DFT results

Calculations on LiO₃Ta (P4mm) with SevenNet-0 (machine-learned potential) yield a unit cell volume of 63.28 Å³, a number of formula units Z of 1 and a volume per atom of 12.66 Å³.
With r²SCAN+D3(BJ), we obtain for AuPdSr₂Zn₂ (Pmc2₁) a unit cell volume (Z = 2) of 268.4 Å³ and a volume per atom of 22.37 Å³.
With rVV10, we obtain for C14H24Si2 (C2/m) a unit cell volume (Z = 2) of 762.0 Å³ and a volume per atom of 9.525 Å³.
Calculations on CTi (P6̄m2) with LAK yield a unit cell volume (2 atoms) of 22.03 Å³.
With PBE, we obtain for Ga₂O₄Pb (Ama2) a unit cell volume of 444.2 Å³ and a number of formula units Z of 4.
With LDA, we obtain for PbSiSb2 (R3m) a unit cell volume (hexagonal axes) of 400.8 Å³ and a number of formula units Z of 3.
Calculations on Au₂GaMg₂ (C2/m) with PBEsol yield a unit cell volume of 186.3 Å³ and a number of atoms in the cell of 10.
With r²SCAN, we obtain for Cd2Zn2S3Se (Cm) a unit cell volume of 370.8 Å³ and a number of formula units Z of 2.
With LDA, we obtain for hawleyite (CdS) a unit cell volume (8 atoms) of 190.8 Å³.
Calculations on N₄Nb₂TaTi (P3m1) with r²SCAN yield a unit cell volume of 84.50 Å³ and a number of atoms in the cell of 8.
With PBEsol, we obtain for AuNiSn₄ (P4/mmm) a unit cell volume (Z = 1) of 134.0 Å³.
Calculations on GeHf2N4 (Pm) with PBEsol yield a unit cell volume (14 atoms) of 204.5 Å³.
With AM05, we obtain for Na2Ga2TeSe3 (C2) a unit cell volume (16 atoms) of 453.3 Å³ and a volume per atom of 28.33 Å³.
With SevenNet-l3i5 (machine-learned potential), we obtain for Co₂NbNi (R3̄m) a unit cell volume (hexagonal axes, 36 atoms) of 436.1 Å³.
Calculations on GeHf₃O₈ (Pmmm) with PBE (remark: doubtful) yield a unit cell volume of 146.4 Å³ and a number of atoms in the cell of 12.
Calculations on NaFeO2 (C2/m) with PBEsol yield a unit cell volume of 83.89 Å³ and a number of atoms in the cell of 8.
Calculations on Ni2Cu (Immm) with LDA yield a unit cell volume of 61.90 Å³, a number of formula units Z of 2 and a volume per atom of 10.32 Å³.
With PET-OMat-S (machine-learned potential), we obtain for Co₆LiP₄ (P6̄m2) a unit cell volume (Z = 1) of 123.1 Å³.
Calculations on HfPdNiAl (P-3m1) with r²SCAN+rVV10 yield a unit cell volume (8 atoms) of 123.3 Å³.
Calculations on AlW₈ (I4/mmm) with MACE-MPA-0 (machine-learned potential) yield a unit cell volume (Z = 2) of 287.0 Å³.
With MS2, we obtain for half-Heusler GePtTi a unit cell volume of 207.9 Å³, a number of formula units Z of 4 and a volume per atom of 17.32 Å³.
With vdW-DF3-opt2, we obtain for TaNi (Pmma) a unit cell volume of 56.10 Å³ and a number of formula units Z of 2.
Calculations on Co₂Li₂Mn₃O₁₆TiZn₄ (P2₁) with r²SCAN+U yield a unit cell volume (56 atoms) of 550.5 Å³.
Calculations on LaZn7 (Immm) with r²SCAN yield a unit cell volume (Z = 2) of 280.5 Å³.
Calculations on ordered PdSe₀.₅Te₀.₅ (P6̄m2) with PBE yield a unit cell volume (4 atoms) of 81.76 Å³ and a volume per atom of 20.44 Å³.
Calculations on Zr3Se2 (I4/mmm) with r²SCAN+rVV10 yield a unit cell volume of 216.4 Å³ and a number of atoms in the cell of 10.
With PBEsol, we obtain for wurtzite GaSb a unit cell volume (4 atoms) of 114.1 Å³ and a volume per atom of 28.51 Å³.
Calculations on Bi₂CaO₆Sn (R3) with SCAN+rVV10 yield a unit cell volume (hexagonal axes, Z = 3) of 438.2 Å³.
Calculations on InPd₂Sn (Pmmm) with PET-MAD-S 1.6 (machine-learned potential) yield a unit cell volume (Z = 4) of 295.9 Å³.
With LAK, we obtain for LiMg₂Tl (Fm3̄m) a unit cell volume of 339.1 Å³ and a number of atoms in the cell of 16.
With r²SCAN, we obtain for FeSc₄Zn₃ (P4/mmm) a unit cell volume of 140.6 Å³ and a number of atoms in the cell of 8.
Calculations on KPtAtO6 (P312) with r²SCAN yield a unit cell volume of 148.0 Å³ and a number of atoms in the cell of 9.